Calculated properties

* LaFe2C2 (#69): PBEsol cell volume 240.3 Å³, number of formula units Z 4
* rocksalt magnesium sulfide: PBEsol cell volume (8 atoms) 138.9 Å³
* Ga2AlBAs4 (#6): GFN1-xTB (tight binding) unit cell volume (Z = 1) 162.6 Å³, volume per atom 20.32 Å³
* GdRh (#221): r2SCAN+rVV10 unit-cell volume (Z = 1) 40.34 Å³, volume per atom 20.17 Å³
* barium orthogermanate (#40): mBEEF unit cell volume 510.4 Å³, number of formula units Z 4
* SrPb2N2 (#164): HSEsol conventional cell volume (5 atoms) 100.2 Å³
* ordered Hf0.5Zr2.5WRe5 (#160): r2SCAN unit cell volume (hexagonal axes) 946.6 Å³, number of atoms in the cell 54, volume per atom 17.53 Å³
* Cd4SnSTe2Se2 (#12): r2SCAN unit cell volume 507.9 Å³, number of atoms in the cell 20, volume per atom 25.40 Å³